First-principles data

RbAu4Ga4 in I4/m / r²SCAN / density of states at the Fermi level: 0.17 per eV per atom
Hf2Cr4Si5 in Ibam / r²SCAN / density of states at the Fermi level: 0.46 per eV per atom